Computed values

crystal & theory & remark & result \\
\hline
rhombohedral Ga₂O₃(011̄2) grown on AlGa₃N₄(010) [wurtzite (11-20)] & r²SCAN+rVV10 & - & ideal work of separation 3.25 J/m²; minimum interfacial distance 1.80 Å; interface dipole 0.20 eV \\
WC-terminated W₂C(110) covered by TiN(001) & r²SCAN+rVV10 & - & ideal work of separation 2.64 J/m²; adhesion energy Wad (capped at twice the metal's surface energy) 2.64 J/m²; Young contact angle θY 61 degrees; equilibrium interface separation deq 1.99 Å \\
YTaO₄(001) grown on Y₂MoO₆(100) & r²SCAN+rVV10 & - & ideal work of separation 1.95 J/m²; minimum interfacial distance 2.20 Å; interface dipole 0.556 eV \\
Pm-3m NdB6(111) on F-43m ZnSe(110) & r²SCAN+rVV10 & this method failed a lab check: work of separation & ideal work of separation 0.50 J/m² \\
ScPdSb(110) grown on ZnAs(010) & r²SCAN+rVV10 & - & ideal work of separation 1.34 J/m²; minimum interfacial distance 2.47 Å; interface dipole -0.39 eV \\
NdS(100) grown on TiC(100) & r²SCAN+rVV10 & - & ideal work of separation 1.31 J/m²; minimum interfacial distance 2.61 Å; contact potential difference (CPD) -2.28 eV \\
TaC(100) grown on TiAl(110), coincidence cell 2 & r²SCAN+rVV10 & - & ideal work of separation 2.51 J/m²; minimum interfacial distance 2.11 Å; contact potential difference (CPD) -0.581 eV \\
cubic ZrO₂(110) grown on BiO₂(100) & r²SCAN+rVV10 & - & ideal work of separation 1.25 J/m²; minimum interfacial distance 2.07 Å; interface dipole 0.38 eV \\